{"formula": "orthorhombic LiZrNSe", "sg": "Pmmn, No. 59", "xc": "DFT-HSE06", "calculated Eg [eV]": 2.20}